{"compound": "CsCl-type cesium bromide", "method": "PBEsol", "unit-cell volume [Å³]": 76.59, "number of atoms in the cell": 2, "volume per atom [Å³]": 38.30}
{"compound": "cubic Mo5 Ti3", "space_group": "Im-3m", "method": "r²SCAN", "unit cell volume [Å³]": 250.6, "number of formula units Z": 2}
{"compound": "hexagonal Al2 Ca1 Si2", "space_group": "P63/mmc", "method": "PBEsol", "volume of the unit cell [Å³]": 206.2, "number of formula units Z": 2}
{"compound": "rhombohedral Ba1 Hf2 O6 Sr1", "space_group": "R3m", "method": "revTPSS", "remark": "doubtful", "volume of the unit cell (hexagonal axes) [Å³]": 427.2, "number of formula units Z": 3}
{"compound": "rock-salt TiC", "space_group": "Fm-3m", "method": "PBE", "cell volume V [Å³]": 81.42, "number of atoms in the cell": 8, "volume per atom [Å³]": 10.18}
{"compound": "rhombohedral gadolinium nickelate", "space_group": "R-3c", "method": "r²SCAN", "cell volume (hexagonal axes, 30 atoms) [Å³]": 318.0}
{"compound": "rock-salt KBr", "space_group": "Fm-3m", "method": "r2SCAN+rVV10", "unit cell volume [Å³]": 279.8, "number of formula units Z": 4}
{"compound": "Ta2NbC3", "space_group": "Immm", "method": "PBEsol", "unit-cell volume [Å³]": 131.0, "number of atoms in the cell": 12}
{"compound": "tetragonal Hf1 Nb1 Ru1 Zn1", "space_group": "I4/mmm", "method": "PBEsol", "unit cell volume (Z = 4) [Å³]": 261.0, "volume per atom [Å³]": 16.31}
{"compound": "ZrTiS4", "space_group": "P-3m1", "method": "PBE+D3(BJ)", "volume of the conventional unit cell [Å³]": 120.0, "number of atoms in the cell": 6, "volume per atom [Å³]": 20.00}
{"compound": "tetragonal Al2 Ge1 Np1", "space_group": "P4/mmm", "method": "r²SCAN", "unit cell volume (Z = 1) [Å³]": 76.96}
{"compound": "Zr6CuGe2", "space_group": "P-62m", "method": "PET-OMat-S (machine-learned potential)", "cell volume V (9 atoms) [Å³]": 180.2}
{"compound": "tetragonal Ge1 Si1 Sn2", "space_group": "I-42d", "method": "vdW-DF-cx", "volume of the unit cell (16 atoms) [Å³]": 451.7}
{"compound": "Hg3ZnS2Te2", "space_group": "P3m1", "method": "MACE-MPA-0+D3(BJ) (machine-learned potential)", "unit cell volume [Å³]": 231.3, "number of formula units Z": 1}
{"compound": "trigonal Al2 Ge2 K1 Rb1", "space_group": "P-3m1", "method": "r²SCAN", "volume of the conventional unit cell [Å³]": 179.3, "number of formula units Z": 1, "volume per atom [Å³]": 29.89}
{"compound": "rhombohedral Co1 F6 Pt1", "space_group": "R-3", "method": "MACE-MPA-0 (machine-learned potential)", "cell volume V (hexagonal axes) [Å³]": 329.7, "number of formula units Z": 3, "volume per atom [Å³]": 13.74}